| compound | space group | method | remark | result |
|---|---|---|---|---|
| CuLa2NiO5 | C2/m | r2SCAN | - | total spin moment 0.00 μB per formula unit |
| UNiGa | P-62m | r2SCAN | - | total spin moment per formula unit 0.00 μB |
| F6NaOs | R-3m | LDA | another spin order may be lower | magnetic moment 3.00 μB/formula unit |
| Ag8Bi7Cl40GaK8 | P-1 | HSEsol | - | net moment 0.00 μB/formula unit |
| N2OTi2 | P1 | HSE06 | - | total magnetic moment 0.00 μB per formula unit |
| C2Co16Ga3Ge4Ti8 | Fmmm | r2SCAN | - | total spin moment per formula unit 15.00 μB |
| double perovskite GdO6RuSr2 | - | r2SCAN | - | total spin moment 0.00 μB per formula unit |
| AuCa3N | Pm-3m | r2SCAN | - | total spin moment 0.00 μB per formula unit |
| CaGe2S5 | Cmce | r2SCAN | - | total magnetic moment 0.00 μB per formula unit |
| CuMn4Te8 | F-43m | HSE06 | another spin order may be lower | total magnetization 13.26 μB per formula unit |
| RuCo4Ga3 | P4/mmm | LDA | doubtful; another spin order may be lower | magnetic moment per formula unit 0.72 μB |
| In7Pd16Zr6 | Fm-3m | r2SCAN | - | total magnetic moment per formula unit 0.00 Bohr magnetons |